{"compound": "SrNi3P3", "space_group": "Pm-3n", "method": "r2SCAN", "mean interband ε″ (800–2500 nm)": 41}